Computed values

With r2SCAN meta-GGA, we obtain for In4NPSb2 (No. 82) a volume of the unit cell (16 atoms) of 425.9 Å³.
With DFT (PBEsol), we obtain for CNTaTi (No. 160) a volume of the unit cell (hexagonal axes, 12 atoms) of 122.5 Å³.
With DFT (PBEsol), we obtain for NaLiTa2O6 (R32) a volume of the unit cell (hexagonal axes) of 338.5 Å³ and a number of formula units Z of 3.
Calculations on Al2CNb3 (No. 213) with DFT (PBEsol) yield a volume of the unit cell of 350.7 Å³ and a number of atoms in the cell of 24.
Calculations on Ba2BiRhO5 (Cmcm) with r²SCAN+rVV10 yield a volume of the unit cell of 561.2 Å³ and a number of formula units Z of 4.
Calculations on rock-salt lithium bromide with PET-OMAD-S (machine-learned potential) yield a volume of the unit cell of 158.4 Å³ and a number of formula units Z of 4.
Calculations on As2In3Sb (No. 156) with PET-OMat-S (machine-learned potential) yield a volume of the unit cell of 191.6 Å³ and a number of atoms in the cell of 6.
With r2SCAN meta-GGA, we obtain for AlO4Rb5 (No. 14) a volume of the unit cell of 871.2 Å³, a number of atoms in the cell of 40 and a volume per atom of 21.78 Å³.
With r2SCAN meta-GGA, we obtain for CCl6SeSr6 (No. 123) a volume of the unit cell of 420.2 Å³ and a number of formula units Z of 1.
Calculations on Ag6Pt2Ta (No. 71) with EAM (force field) yield a volume of the unit cell of 292.5 Å³, a number of atoms in the cell of 18 and a volume per atom of 16.25 Å³.
Calculations on Pt3PdCoNiSi6 (Pm) with HSE06 hybrid DFT yield a volume of the unit cell of 158.7 Å³, a number of formula units Z of 1 and a volume per atom of 13.22 Å³.
With rSCAN, we obtain for bismuth scandate (No. 161) a volume of the unit cell (hexagonal axes) of 409.9 Å³, a number of formula units Z of 6 and a volume per atom of 13.66 Å³.
With revPBE, we obtain for BSc6SiSn (No. 174) a volume of the unit cell of 185.1 Å³, a number of formula units Z of 1 and a volume per atom of 20.56 Å³.
Calculations on CrSi2-type Al2W (No. 180) with HSE06 hybrid DFT yield a volume of the unit cell of 136.6 Å³ and a number of formula units Z of 3.
With rMS-RPBEl, we obtain for C2K2Pt (No. 164) a volume of the unit cell of 128.9 Å³, a number of formula units Z of 1 and a volume per atom of 25.77 Å³.
Calculations on Cl3GeKSr3 (No. 107) with HSEsol yield a volume of the unit cell (16 atoms) of 486.4 Å³.
Calculations on PtSeTe (P21/m) with DFT (PBEsol) yield a volume of the unit cell (6 atoms) of 131.8 Å³ and a volume per atom of 21.97 Å³.
Calculations on C6H14Cl4CoP2 (P21/c) with r²SCAN+D3(BJ) yield a volume of the unit cell (Z = 4) of 1223 Å³ and a volume per atom of 11.33 Å³.
Calculations on LaZn2GaAl (Imm2) with MACE-MPA-0 (machine-learned potential) yield a volume of the unit cell of 201.2 Å³ and a number of formula units Z of 2.
With r²SCAN+U, we obtain for BiCrO6Ti (No. 102) a volume of the unit cell of 204.3 Å³, a number of atoms in the cell of 18 and a volume per atom of 11.35 Å³.
With r2SCAN meta-GGA, we obtain for AlGa (No. 39) a volume of the unit cell of 155.8 Å³ and a number of formula units Z of 4.
Calculations on santarosaite (copper metaborate) with r2SCAN meta-GGA yield a volume of the unit cell (Z = 12) of 741.7 Å³.
With DFT (PBEsol), we obtain for B2Ni4PdPt (No. 6) a volume of the unit cell of 81.75 Å³ and a number of formula units Z of 1.
Calculations on BaCu4Sr2 (No. 71) with DFT (PBEsol) yield a volume of the unit cell of 355.5 Å³, a number of formula units Z of 2 and a volume per atom of 25.39 Å³.